crystal	space group	theory	remark	magnetic moment [μB/formula unit]
Rb₂TiVS₄	Fddd	r2SCAN+rVV10	-	3.00
Ca₂MnCr₃O₉	P2₁/m	PBE+U	another spin order may be lower	10.99
Na₃BiMn₂O₆	Fddd	r²SCAN	-	0.00
Sc₃TlC	Pm-3m	r²SCAN	-	0.00
Rb₃K₃BaHfNb₆O₂₁	R3	r²SCAN	-	0.00
HgCl2·H2O	P21	r2SCAN+rVV10	-	0.00
MoMnP	Pnma	r²SCAN	-	0.00
Ta2Cr3Si	P63/mmc	r²SCAN	-	0.00
TiTaAl4	F222	PBEsol	-	0.00
LiCu2	Fd-3m	r²SCAN	-	0.00
Co₄Ni₃	I4/mmm	LDA	-	8.20
Fe₃WSb₄	P2/m	SCAN	another spin order may be lower	3.70